According to r2SCAN with spin-orbit coupling, Sr2PtB10 in #55 has an Eg (r2SCAN+SOC) of 0.00 eV.